Computed values

At the LDA level, Y2CoGa8 (P4/mmm) (remark: doubtful: it includes the strain energy of another functional's geometry) shows a heat of formation of -0.56 eV/atom.
According to r²SCAN, Ti4Au4Al3In (Imm2) has a heat of formation of -0.48 eV/atom.